DFT results

| compound | space group | case | method | remark | result |
|---|---|---|---|---|---|
| Hf5GaSn3 | P63/mcm, #193 | - | DFT-r2SCAN | - | states at the Fermi level per eV per atom of its element (Hf 5d) 0.76; states at the Fermi level per eV per atom of its element (Ga 4s) 0.009; states at the Fermi level per eV per atom of its element (Ga 4p) 0.29; states at the Fermi level per eV per atom of its element (Sn 5s) 0.009; states at the Fermi level per eV per atom of its element (Sn 5p) 0.12 |
| SnSO4 | Pnma, #62 | - | DFT-HSE06 | - | computed least direct gap 5.47 eV; computed band gap with spin-orbit coupling 5.43 eV |
| Mg2ZnO3 | Cmc21, #36 | Al on the Mg site | r2SCAN with HSE06 band edges | - | transition level above valence band (+1/0) 4.19 eV; transition level below conduction band (+1/0) 0.11 eV |
| Y6WO12 | R-3, #148 | Cr on the W site | r2SCAN with HSE06 band edges | further charges may be stable | unpaired electrons (charge +3) 1; unpaired electrons (charge +2) 0.00; unpaired electrons (charge 0) 0.00; unpaired electrons (charge -1) 1; unpaired electrons (charge -2) 2; unpaired electrons (charge -3) 3 |
| spinel Ag2MoO4 | - | - | HSEsol | the highest of several | LO phonon at Γ 906 cm⁻¹ |
| ZrGeTe3Se | Cmc21, #36 | - | r2SCAN+rVV10 | - | band centre from the valence band top (filled shells, Te 5s) -11.03 eV; electrons per atom (filled shells, Te 5p) 4.2; band centre from the valence band top (filled shells, Te 5p) -2.70 eV; electrons per atom (filled shells, Se 4p) 4.3; band centre from the valence band top (filled shells, Se 4p) -3.61 eV |
| CuCrTiS4 | Pnma | - | r2SCAN shifted to the HSE06 gap | - | computed onset above band gap 0.13 eV; onset of direct absorption at 10 per μm 1.42 eV; direct absorption at 589 nm 43 per μm; efficiency of an ideal solar cell 0.5 μm thick by direct absorption 28.8 % |
| Eu2Mo3O12 | C2/c, #15 | - | DFT-r2SCAN | - | effective density of valence states at 300 K 5e+20 per cm³; distance to the next valence band of its spin 0.00 eV; distance to the valence top of the other spin 0.14 eV |
| YBr3 | R-3, #148 | - | r2SCAN+rVV10 | - | rms displacement along one axis at 298 K (Y) 0.160 Å; rms displacement along one axis at 298 K (Br) 0.181 Å |
| Ba3Nb2O8 | R-3m, #166 | cell parameters taken from Sr3Nb2O8 | SG4 | - | computed smallest direct gap 4.820 eV |
| Sc7O2N5 | C2/m, #12 | - | DFT-PBEsol | - | computed band gap 0.00 eV |
| ordered W0.5Mo0.5Ni2 | Pmmm, #47 | - | DFT-r2SCAN | - | field gradient Vzz (W) -2.98 ×10²¹ V/m²; field gradient's asymmetry (W) 0.29; field gradient Vzz (Mo) -1.22 ×10²¹ V/m²; field gradient's asymmetry (Mo) 0.48; quadrupole coupling size (Mo) 0.650 MHz; highest NQR line (Mo) 0.187 MHz |
| Ti3VIr2 | P-3m1, #164 | - | DFT-r2SCAN | - | sizes of spin moments (with spin-orbit coupling, V) 1.23 μB; net spin moment (with spin-orbit coupling) 0.98 μB per formula unit |
| ordered AlP0.5Sb0.5 | R3m, #160 | P = 3 GPa | DFT-HSE06 | - | computed band gap 0.85 eV |
| CsSeCN | Pnma, #62 | missing C atom | r2SCAN+rVV10 with HSE06 band edges | - | transition level above valence band (+1/0) 0.64 eV; transition level below conduction band (+1/0) 4.29 eV; transition level above valence band (0/-1) 3.07 eV; transition level below conduction band (0/-1) 1.86 eV; transition level above valence band (-1/-2) 3.91 eV; transition level below conduction band (-1/-2) 1.02 eV |
| Ca5Ag4 | C2/m | - | DFT-r2SCAN | - | permittivity at 633 nm (ε1) -9.9; permittivity at 633 nm (ε2) 8.1 |
| LaGaPo2 | R-3m, #166 | - | DFT-HSE06 | - | computed least direct gap 1.41 eV; computed band gap with spin-orbit coupling 0.33 eV; computed least direct gap with spin-orbit coupling 1.02 eV |
| NaAg2OsBr8 | P2/m, #10 | - | r2SCAN+rVV10 | - | net moment 0.00 μB/atom |
| La3N2Se | Cmcm | - | DFT-r2SCAN | - | states at the Fermi level 0.36 per eV per atom |
| ordered ScGa0.75Al0.25 | Pmm2, #25 | - | DFT-r2SCAN | - | resistivity times mean free path along worst axis 28.7 ×10⁻¹⁶ Ω m²; spin polarisation of current 16 % |
| ordered ZnS0.25Se0.5Te0.25 | R3m, #160 | - | r2SCAN+D3(BJ) | - | mean electron mass 0.14 m_e |
| Pb(VO)2(PO4)2 | P21/c, #14 | - | r2SCAN+U | - | largest spin moment within a sphere 0.73 μB; best other order less best altermagnet -1.3 meV per magnetic atom |
| Pbcm CaNb2O4(011) on P3221 SiO2(01-11) | - | - | r2SCAN+rVV10 | - | work of separation 2.03 J/m²; shortest distance across 1.58 Å; interface dipole -0.0286 eV |
| Ag2Mg3F8 | C2/m, #12 | - | DFT-r2SCAN | - | rms displacement along one axis at 0 K (Ag) 0.047 Å; rms displacement along one axis at 0 K (Mg) 0.053 Å; rms displacement along one axis at 0 K (F) 0.064 Å |